ordered La3Mg1.5Zn0.5 (P21/m) was studied in DFT (r2SCAN), where its density of states at the Fermi level equals 1.00 per eV per atom.
KPd2As2 (Pnma) was studied in DFT (r2SCAN), where its atomic volume equals 21.4 Å³/atom.
Within DFT (r2SCAN), Pd9MgY2 (P4/mmm) is found to have a C_abs/V of a small sphere in water (400–700 nm) of 11 μm²/μm³ and a C_abs/V of a small sphere in water (700–1350 nm) of 7.9 μm²/μm³.
Within hybrid DFT (HSE06), Sc3AmB4O12 (C2) is found to have a calculated band-gap energy of 3.57 eV.